DFT results

Task: estimate the r2SCAN result for GaFe6Ge [P4/mmm].
Answer: rms thermal displacement of Fe atoms parallel to c at 298 K 0.070 Å, rms thermal displacement of Fe atoms normal to the c axis at 298 K 0.070 Å, rms thermal displacement of Ga atoms parallel to c at 298 K 0.068 Å, rms thermal displacement of Ga atoms normal to the c axis at 298 K 0.069 Å, rms thermal displacement of Ge atoms parallel to c at 298 K 0.069 Å and rms thermal displacement of Ge atoms normal to the c axis at 298 K 0.068 Å